Crystal	Symmetry	Method	Result
FeNiP	P6̄2m	r2SCAN	Fe 3d PDOS at EF (states/eV/Fe atom) 0.79; Ni 3d PDOS at EF (states/eV/Ni atom) 0.25; P 3p PDOS at EF (states/eV/P atom) 0.12
HfRh₄In₃	I4/mmm	r2SCAN	Hf 5d PDOS at EF (states/eV/Hf atom) 0.44; Rh 4d PDOS at EF (states/eV/Rh atom) 0.40; In 5s PDOS at EF (states/eV/In atom) 0.034; In 5p PDOS at EF (states/eV/In atom) 0.22
Ni5Al	C2/m	r2SCAN	Ni 3d PDOS at EF (states/eV/Ni atom) 0.89; Al 3p PDOS at EF (states/eV/Al atom) 0.17
Y₃Co₂Si₄	C2/m	r2SCAN	Y 4d PDOS at EF (states/eV/Y atom) 0.55; Co 3d PDOS at EF (states/eV/Co atom) 0.65; Si 3p PDOS at EF (states/eV/Si atom) 0.19